{"formula": "VO2At", "sg": "Cmcm", "xc": "rVV10", "conventional cell volume (16 atoms) [Å³]": 326.1}
{"formula": "InGa3Al2N6", "sg": "Pmm2", "xc": "PBEsol", "conventional cell volume [Å³]": 140.0, "number of formula units Z": 1, "volume per atom [Å³]": 11.66}
{"formula": "VGe3", "sg": "Pm-3n", "xc": "PBE", "conventional cell volume [Å³]": 132.5, "number of formula units Z": 2}
{"formula": "K2SrPbGe2O7", "sg": "P3", "xc": "vdW-DF3-opt1", "conventional cell volume [Å³]": 229.4, "number of formula units Z": 1}
{"formula": "CsRu2P2", "sg": "I4/mmm", "xc": "r2SCAN", "conventional cell volume (10 atoms) [Å³]": 229.6}
{"formula": "Li2AuF5", "sg": "Cmcm", "xc": "LDA", "remark": "doubtful: it relaxed to a cell whose proportions differ from the given one's by over 8%", "conventional cell volume [Å³]": 411.2, "number of atoms in the cell": 32}
{"formula": "BaZnH", "sg": "Cmcm", "xc": "r²SCAN+rVV10", "conventional cell volume (Z = 4) [Å³]": 303.0}
{"formula": "YCuSb", "sg": "F-43m", "xc": "r2SCAN", "conventional cell volume [Å³]": 266.9, "number of formula units Z": 4, "volume per atom [Å³]": 22.24}
{"formula": "Ti6Ge5", "sg": "Ibam", "xc": "PBEsol", "conventional cell volume [Å³]": 682.0, "number of atoms in the cell": 44}
{"formula": "CdGeZn2O4", "sg": "P2/m", "xc": "PBEsol", "conventional cell volume (8 atoms) [Å³]": 89.92}
{"formula": "Cs2Rh2NpS6", "sg": "C2/m", "xc": "r²SCAN+rVV10", "conventional cell volume [Å³]": 551.1, "number of formula units Z": 2, "volume per atom [Å³]": 25.05}
{"formula": "Ca2Pt3Sn", "sg": "R-3m", "xc": "PBEsol", "conventional cell volume (hexagonal axes) [Å³]": 351.4, "number of formula units Z": 3}
{"formula": "VTlH", "sg": "P21/m", "xc": "r2SCAN", "conventional cell volume [Å³]": 89.52, "number of formula units Z": 2}
{"formula": "Ta2W2Ti", "sg": "I4mm", "xc": "MACE-MPA-0 (machine-learned potential)", "conventional cell volume (10 atoms) [Å³]": 169.8}
{"formula": "ErZrC4", "sg": "Pmmm", "xc": "PET-OMat-S (machine-learned potential)", "conventional cell volume [Å³]": 62.59, "number of formula units Z": 1}
{"formula": "LaInSiSn", "sg": "Pmmm", "xc": "PBEsol", "conventional cell volume (Z = 1) [Å³]": 95.62}